[DFT-r2SCAN] PdInSn (Fmmm): states at the Fermi level per eV per atom of its element (Pd 4d) = 0.19, states at the Fermi level per eV per atom of its element (In 5s) = 0.078, states at the Fermi level per eV per atom of its element (In 5p) = 0.35, states at the Fermi level per eV per atom of its element (Sn 5s) = 0.11, states at the Fermi level per eV per atom of its element (Sn 5p) = 0.34
[r2SCAN + spin-orbit coupling] antifluorite Mg2Pb, CB electrons (remark: The undoped crystal's own electrons and holes change the coefficient by 10 μV/K or more up to 10²⁰ per cm³ at 300 K, up to 10²⁰ at 600 K and up to 10²⁰ at 900 K, and the second set's often at heavier doping and lower temperature too. Those values hang on the overlap, and on giving electrons and holes the same relaxation time. r2SCAN can close a real gap. HSE06 gives these bands no gap): highest power factor over relaxation time (300 K) = 19 ×10¹⁰ W/(m K² s), highest power factor over relaxation time (600 K) = 68 ×10¹⁰ W/(m K² s), highest power factor over relaxation time (900 K) = 130 ×10¹⁰ W/(m K² s)
[r2SCAN+U] CaMnSiO4 (Pnma), at a temperature of 600 K: lattice thermal conductivity within one 100 nm grain (a) = 1.7 W/(m K), lattice thermal conductivity within one 100 nm grain (b) = 2.4 W/(m K), lattice thermal conductivity within one 100 nm grain (c) = 2.6 W/(m K)
[r2SCAN+rVV10] Y4SbPSe2 (P2/m): interband ε2 (3 eV) = 7.1, interband ε2 (5 eV) = 7.6
[r2SCAN+U] NaGdTiO4 (Pbcm): formation energy = -3.25 eV/atom
[r2SCAN+rVV10] SiGe(110) covered by SRO(100) (remark: this method failed a lab check: work of separation): work of separation = 2.62 J/m²
[DFT-r2SCAN] LiSc2MgTi2B12 (P6mm): net magnetic moment = 0.00 μB/atom
[PET-OMat-S+D3(BJ) (machine-learned potential)] C6Br4O6Ru2 (C2/m), at 1 GPa: volume = 18.4 Å³/atom